DFT results

When a-WIrAu (atomic ratio W:Ir:Au = 55:40:5) is calculated with DFT (r2SCAN) (remark: a learned potential made the glass), the electronic DOS g(EF) is 0.64 per eV per atom and the Sommerfeld parameter γ without mass enhancement is 1.8 ×10⁻⁴ k_B/K per atom.
We ran DFT (r2SCAN) on Sc2MgPd5 (space group Pbam) and found that its E_hull is 0.0 meV atom⁻¹, its cohesive energy of the solid is 4.67 eV per atom, its electronic DOS g(EF) is 0.23 per eV per atom, its unrenormalised electronic heat capacity coefficient is 4.32 mJ/(mol K²) and its density ρ is 8.35 g cm⁻³.
We ran DFT (r2SCAN) on NiAl3 (space group Pnma) and found that its E_hull is 0.0 meV atom⁻¹, its cohesive energy of the solid is 4.27 eV per atom, its electronic DOS g(EF) is 0.26 per eV per atom, its unrenormalised electronic heat capacity coefficient is 2.48 mJ/(mol K²) and its density ρ is 4.05 g cm⁻³. Measurements on it find a density of 3.957 g/cm³ (X-ray).
When Ca2CoC4 (space group Ibam) is calculated with DFT (r2SCAN), the E_hull is 99 meV atom⁻¹, the cohesive energy of the solid is 5.72 eV per atom, the electronic DOS g(EF) is 0.10 per eV per atom, the unrenormalised electronic heat capacity coefficient is 1.61 mJ/(mol K²) and the density ρ is 3.20 g cm⁻³.
When ScGaO3 (space group C2/m) is calculated with r²SCAN, harmonic, at constant volume, the constant-volume heat capacity at 298 K (r2SCAN, harmonic approximation) is 92.5 J/(mol K).
When BaMn(PO4)F2 (space group P2_1/c) is calculated with r²SCAN+U, the vibrational entropy at 50 K is 17.1 J/(mol K), the vibrational entropy at 100 K is 54.0 J/(mol K), the vibrational entropy at 200 K is 127.8 J/(mol K), the vibrational entropy at 298 K is 188.1 J/(mol K), the vibrational entropy at 600 K is 317.7 J/(mol K) and the vibrational entropy at 1000 K is 424.8 J/(mol K).
When Sr2IrPt3Sn4 (space group P-4m2) is calculated with DFT (r2SCAN), the E_hull is 18 meV atom⁻¹, the cohesive energy of the solid is 4.84 eV per atom, the electronic DOS g(EF) is 0.50 per eV per atom, the unrenormalised electronic heat capacity coefficient is 11.8 mJ/(mol K²), the density ρ is 10.4 g cm⁻³ and the ΔHf (incl. SOC) is -0.735 eV per atom.
When Ca2Pd3Ga4 (space group Cmce) is calculated with DFT (r2SCAN), the E_hull is 52 meV atom⁻¹, the cohesive energy of the solid is 3.79 eV per atom, the electronic DOS g(EF) is 0.44 per eV per atom, the unrenormalised electronic heat capacity coefficient is 9.36 mJ/(mol K²) and the density ρ is 6.82 g cm⁻³.
When Nb2Sn (space group I4/mmm) is calculated with PBEsol+DMFT, the electronic heat capacity coefficient is 3.777 mJ/(mol K²).
When NiPtP (space group P2_1/m) is calculated with DFT (r2SCAN), the E_hull is 63 meV atom⁻¹, the cohesive energy of the solid is 5.03 eV per atom, the electronic DOS g(EF) is 0.33 per eV per atom, the unrenormalised electronic heat capacity coefficient is 2.37 mJ/(mol K²), the density ρ is 12.01 g cm⁻³ and the ΔHf (incl. SOC) is -0.436 eV per atom.
When FeTiTaO6 (space group P4_2nm) is calculated with r²SCAN+U, the constant-volume heat capacity at 50 K is 20.7 J/(mol K), the constant-volume heat capacity at 100 K is 62.1 J/(mol K), the constant-volume heat capacity at 200 K is 131.4 J/(mol K), the constant-volume heat capacity at 298 K is 169.2 J/(mol K), the constant-volume heat capacity at 600 K is 207.0 J/(mol K) and the constant-volume heat capacity at 1000 K is 217.8 J/(mol K).
We ran DFT (r2SCAN) on Ag3CrTi3S8 (space group R-3m) and found that its E_hull is 78 meV atom⁻¹, its cohesive energy of the solid is 4.34 eV per atom, its electronic DOS g(EF) is 0.21 per eV per atom, its unrenormalised electronic heat capacity coefficient is 7.5 mJ/(mol K²) and its density ρ is 4.61 g cm⁻³.
When MgLa2Al (space group Fm-3m) is calculated with DFT (LDA), the lowest zone-center optical phonon frequency (negative if imaginary) is 125.2 cm-1, the orientation-averaged linear thermal expansion coefficient αL(300 K) is 11.24 ppm/K, the macroscopic Grüneisen parameter at 300 K is 1.055, the CP(T = 300 K) is 98.60 J/(mol K) and the third-law entropy at 298.15 K is 159.64 J/(mol K).
When BaIrRh2In4 (space group R-3m) ((11-20) biaxial strain, ε∥ = +4.5%, ε⊥ = 0) is calculated with PBEsol+DMFT, the electronic heat capacity coefficient is 12.304 mJ/(mol K²).
When antiperovskite InCo3N is calculated with PBEsol+DMFT, the electronic heat capacity coefficient is 36.730 mJ/(mol K²).
When GeAsP (space group C2) is calculated with r²SCAN+rVV10, the constant-volume heat capacity at 50 K is 17.7 J/(mol K), the constant-volume heat capacity at 100 K is 38.4 J/(mol K), the constant-volume heat capacity at 200 K is 60.0 J/(mol K), the constant-volume heat capacity at 298 K is 67.2 J/(mol K), the constant-volume heat capacity at 600 K is 72.9 J/(mol K) and the constant-volume heat capacity at 1000 K is 74.1 J/(mol K).
When beta-Al2TiO5 (space group Cmcm) is calculated with r²SCAN, harmonic, at constant volume, the constant-volume heat capacity at 298 K (r2SCAN, harmonic approximation) is 134.4 J/(mol K). When it is measured, the heat capacity is 130 J/(mol K) (ceramic, 298 K).
When Y2Rh6BC (space group Fm-3m) is calculated with DFT (r2SCAN), the vibrational entropy at 50 K is 23 J/(mol K), the vibrational entropy at 100 K is 94 J/(mol K), the vibrational entropy at 200 K is 213 J/(mol K), the vibrational entropy at 298 K is 297 J/(mol K), the vibrational entropy at 600 K is 459 J/(mol K) and the vibrational entropy at 1000 K is 584 J/(mol K).
When Cs2NaCdAs2 (space group Ibam) is calculated with r²SCAN+rVV10, the E_hull is 56 meV atom⁻¹, the cohesive energy of the solid is 2.21 eV per atom, the electronic DOS g(EF) is 0.50 per eV per atom, the unrenormalised electronic heat capacity coefficient is 7.14 mJ/(mol K²) and the density ρ is 4.67 g cm⁻³.
When Zr4C2PS (space group P-6m2) is calculated with DFT (r2SCAN), the E_hull is 29 meV atom⁻¹, the cohesive energy of the solid is 6.93 eV per atom, the electronic DOS g(EF) is 0.38 per eV per atom, the unrenormalised electronic heat capacity coefficient is 7.12 mJ/(mol K²) and the density ρ is 5.99 g cm⁻³.
We ran PET-MAD, by thermodynamic integration on Hf2B3 (space group Cmcm) and found that its Tm (universal MLIP) is 3239 K, its ΔH_fus (uMLIP) is 311.5 kJ/mol and its relative volume change upon melting from a universal machine-learning interatomic potential is 13.9 %.
We ran DFT (r2SCAN) on Sc6RuPt5 (space group Cmmm) and found that its E_hull is 20 meV atom⁻¹, its cohesive energy of the solid is 6.11 eV per atom, its electronic DOS g(EF) is 0.54 per eV per atom, its unrenormalised electronic heat capacity coefficient is 15.1 mJ/(mol K²), its density ρ is 10.69 g cm⁻³ and its ΔHf (incl. SOC) is -1.186 eV per atom.
We ran DFT (r2SCAN) on Co2GeAs (space group P2_1/c) and found that its E_hull is 0.0 meV atom⁻¹, its cohesive energy of the solid is 4.22 eV per atom, its electronic DOS g(EF) is 0.20 per eV per atom, its unrenormalised electronic heat capacity coefficient is 1.88 mJ/(mol K²) and its density ρ is 8.52 g cm⁻³.
We ran PBEsol+DMFT on Ti2GeAsTe2 (space group P-4m2) (on the lattice of Ti2SiAsTe2) and found that its electronic heat capacity coefficient is 6.156 mJ/(mol K²).
When CoNi5Si3 (space group Amm2) is calculated with a learned potential, harmonic, at constant volume, without any electrons' part, on a structure that the potential relaxed and DFT didn't, the lattice specific heat Cv at 298 K (harmonic phonons, ML potential) is 198.0 J/(mol K).
When SrCa2LaNi (space group P4/mmm) is calculated with PBEsol+DMFT, the electronic heat capacity coefficient is 7.200 mJ/(mol K²).
When La3SbN (space group Cmmm) is calculated with r²SCAN+rVV10, the E_hull is 45 meV atom⁻¹, the cohesive energy of the solid is 5.31 eV per atom, the electronic DOS g(EF) is 0.60 per eV per atom, the unrenormalised electronic heat capacity coefficient is 7.10 mJ/(mol K²), the density ρ is 7.03 g cm⁻³ and the ΔHf (incl. SOC) is -1.254 eV per atom.
When Ac2Pt3GaSi4 (space group P-4m2) is calculated with DFT (r2SCAN), the E_hull is 0.0 meV atom⁻¹, the cohesive energy of the solid is 5.56 eV per atom, the electronic DOS g(EF) is 0.32 per eV per atom, the unrenormalised electronic heat capacity coefficient is 7.6 mJ/(mol K²), the density ρ is 10.5 g cm⁻³ and the ΔHf (incl. SOC) is -0.993 eV per atom.
When L12 ZrRh3 (space group Pm-3m) is calculated with PET-OMAD-S (machine-learned potential), the lowest zone-center optical phonon frequency (negative if imaginary) is 155.4 cm-1, the orientation-averaged linear thermal expansion coefficient αL(300 K) is 10.08 ppm/K, the macroscopic Grüneisen parameter at 300 K is 2.425, the CP(T = 300 K) is 96.72 J/(mol K) and the third-law entropy at 298.15 K is 130.36 J/(mol K).
We ran DFT (r2SCAN) on Rb12Au6O (space group R-3) and found that its E_hull is 56 meV atom⁻¹, its cohesive energy of the solid is 2.03 eV per atom, its electronic DOS g(EF) is 0.69 per eV per atom, its unrenormalised electronic heat capacity coefficient is 31.0 mJ/(mol K²), its density ρ is 4.32 g cm⁻³ and its ΔHf (incl. SOC) is -0.299 eV per atom.
We ran DFT (r2SCAN) on GdPdPtIn (space group P63mc) and found that its E_hull is 0.0 meV atom⁻¹, its cohesive energy of the solid is 5.00 eV per atom, its electronic DOS g(EF) is 0.52 per eV per atom, its unrenormalised electronic heat capacity coefficient is 4.92 mJ/(mol K²), its density ρ is 11.62 g cm⁻³ and its ΔHf (incl. SOC) is -0.937 eV per atom.
We ran DFT (r2SCAN) on Sc4NiRh (space group C2/c) and found that its E_hull is 61 meV atom⁻¹, its cohesive energy of the solid is 4.84 eV per atom, its electronic DOS g(EF) is 0.94 per eV per atom, its unrenormalised electronic heat capacity coefficient is 13.32 mJ/(mol K²) and its density ρ is 4.76 g cm⁻³.